Computed values

When a 2D sheet of VSnSSe3 [Pm, No. 6] (2 layers) is calculated with BEEF-vdW, the cleaving energy is 0.2 J m-2. When epsilon-MoO3 (-1.5% biaxial strain in the (001) plane, other dimensions held) is calculated with M06, the strong-absorption onset (α = 10 μm⁻¹) is 5.069 eV, the reflectivity R(λ = 589 nm) is 15.85 %, the 589 nm refractive index is 2.323, the extinction coefficient κ (λ = 589 nm) is 0.000, the 193 nm refractive index is 3.152 and the extinction coefficient κ (λ = 193 nm) is 1.366. Measurements on unstrained MoO3 (Pnma) find a refractive index of 2.3. We ran DFT (r2SCAN) on Ti3Zn2N [P4132, No. 213] and found that its bulk modulus K is 155 GPa. We ran hybrid DFT (HSE06) on a nearest-neighbor H_i–H_i pair in ZrSiO4 [I41/amd, No. 141] and found that its metastable ε(2+/1+) − Ev is 5.41 eV, its metastable Ec − ε(2+/1+) is 1.04 eV, its metastable ε(1+/0) − Ev is 2.30 eV, its metastable Ec − ε(1+/0) is 4.15 eV, its metastable ε(0/1−) − Ev is 6.13 eV and its metastable Ec − ε(0/1−) is 0.32 eV. We ran r2SCAN with HSE06 band edges on the Al_Mg defect in MgBeSe2 [I-42d, No. 122] (remark: further charges may be stable) and found that its number of singly occupied orbitals in the +1 charge state is 0.00 and its number of singly occupied orbitals in the 0 charge state is 1. We ran DFT (r2SCAN) on Cr2FeZnN [P4/mmm, No. 123] and found that its average imaginary part of the interband relative permittivity (800–2500 nm) is 22. When ZrAu3 [Pmmn, No. 59] is calculated with HISS+SOC, the DOS near EF (about ±0.2 eV) is 0.355 states/eV per atom. When the Al_As defect in As2SO6 [P21212, No. 18] is calculated with r2SCAN+rVV10 with HSE06 band edges (remark: further charges may be stable), the number of singly occupied orbitals in the 0 charge state is 0.00, the number of singly occupied orbitals in the -1 charge state is 1 and the number of singly occupied orbitals in the -2 charge state is 0.00. We ran DFT (r2SCAN) on NaNbS6 [Cc, No. 9] (remark: signs depend on the cell's orientation) and found that its r11 Pockels coefficient is -1.77 pm/V, its r23 Pockels coefficient is 1.33 pm/V, its r42 Pockels coefficient is 0.72 pm/V, its r53 Pockels coefficient is -0.53 pm/V, its r62 Pockels coefficient is 0.32 pm/V and its r31 Pockels coefficient is -0.32 pm/V. When SnN2Te2 [C2/m] is calculated with r2SCAN+rVV10, the imaginary part of the dielectric constant due to interband transitions at 0.5 eV is 1.3, the imaginary part of the dielectric constant due to interband transitions at 0.75 eV is 1.9, the imaginary part of the dielectric constant due to interband transitions at 1 eV is 1.6, the imaginary part of the dielectric constant due to interband transitions at 1.25 eV is 2.2, the imaginary part of the dielectric constant due to interband transitions at 1.5 eV is 2.2 and the imaginary part of the dielectric constant due to interband transitions at 2 eV is 4.8. We ran DFT (r2SCAN) on Lu3AlO6 [R-3, No. 148] and found that its crystallographic density Dx is 8.71 g/cm³, its energy above the lowest-energy combination of other phases is 33 meV per atom and its E_coh is 7.07 eV atom⁻¹. We ran DFT (r2SCAN) on a (24-1) slab of NaYO2 [C2/c, No. 15] (outermost layer NaYO2, subsurface NaYO2, from the bulk band edges) and found that its surface ionization potential (IP) is 4.9 eV. When TmMoO4Br [P-1] is calculated with DFT (r2SCAN), the effective mass of holes in the a direction is 0.38 m0. We ran vdW-DF3-opt2 on CsCu2Sb [P4212, No. 90] and found that its crystallographic density Dx is 5.61 g/cm³, its energy above the lowest-energy combination of other phases is 61 meV per atom and its D(EF) is 0.04 per eV per atom. We ran r2SCAN+rVV10 on Cs2PbCeSe4 [P2/m, No. 10] and found that its electron effective mass m* is 21.00 m0. We ran r2SCAN+rVV10 on Tl3Bi2CrS6 [C2/m, No. 12] and found that its energy above the hull (EAH) is 35 meV per atom, its E_coh is 3.45 eV atom⁻¹, its crystallographic density Dx is 7.19 g/cm³ and its SOC-corrected formation energy is -0.498 eV atom⁻¹.